First-principles data

With PET-MAD-S 1.6 (machine-learned potential), we obtain for NaAgCdGeSe4 in I-4 (+1% axial strain in the [100] direction) a lowest q = 0 optical phonon frequency ν_opt (minus sign if imaginary) of 29.07 cm⁻¹.

Calculations on carbon dioxide in P4_2/mnm with SevenNet-0+D3(BJ) (machine-learned potential) yield a lowest q = 0 optical phonon frequency ν_opt (minus sign if imaginary) of 107.5 cm⁻¹.

With GGA-PBEsol, we obtain for SrCa2O3 in P-3m1 (pressure: 2 GPa) a lowest q = 0 optical phonon frequency ν_opt (minus sign if imaginary) of 122.7 cm⁻¹, an average κ_L at room temperature of 9.986 W/m·K, a κ_lat ⊥ c at room temperature of 10.61 W/m·K, a lattice thermal conductivity in the c direction at room temperature of 8.733 W/m·K and a Tr(κ_L)/3 at room temperature with zero isotopic mass variance of 10.09 W/m·K.

Calculations on CsK2Cl3 in P-3m1 with HSE06 yield a lowest q = 0 optical phonon frequency ν_opt (minus sign if imaginary) of 51.28 cm⁻¹.

With LDA, we obtain for GeSi3 in I-42d (-1.5% axial strain in the [100] direction) a lowest q = 0 optical phonon frequency ν_opt (minus sign if imaginary) of 112.9 cm⁻¹.

Calculations on LaAuZn2 in R3m with MACE-MPA-0 (machine-learned potential) yield a lowest q = 0 optical phonon frequency ν_opt (minus sign if imaginary) of 48.06 cm⁻¹.

With SevenNet-0 (machine-learned potential), we obtain for AgInSnO4 in I-4 a lowest q = 0 optical phonon frequency ν_opt (minus sign if imaginary) of 43.63 cm⁻¹.

With HSE06, we obtain for Fe3Ni4Ge in P4/mmm (pressure: 8 GPa) (remark: doubtful: the cell isn't fully relaxed) a lowest q = 0 optical phonon frequency ν_opt (minus sign if imaginary) of 151.4 cm⁻¹.

Calculations on Ag3TaSe4 in P-43m with GGA-PBEsol yield a lowest q = 0 optical phonon frequency ν_opt (minus sign if imaginary) of 41.72 cm⁻¹, a ⟨ε_∞⟩ of 5.759, an average κ_L at room temperature of 3.005 W/m·K, a Tr(κ_L)/3 at room temperature with zero isotopic mass variance of 3.027 W/m·K, an isotropically averaged refractive index n(λ → ∞) of 2.400 and a birefringence n_∥ − n_⊥ relative to the optic axis of 0.000.

With BEEF-vdW, we obtain for MgCd2AsClI2 in Pm a lowest q = 0 optical phonon frequency ν_opt (minus sign if imaginary) of 23.44 cm⁻¹.

Calculations on L21 InLaAg2 with r²SCAN yield a lowest q = 0 optical phonon frequency ν_opt (minus sign if imaginary) of 77.08 cm⁻¹.

Calculations on Sc2CrN3 in I4/mmm (at the lattice parameters of Sc2TiN3) with r²SCAN yield a lowest q = 0 optical phonon frequency ν_opt (minus sign if imaginary) of 112.5 cm⁻¹.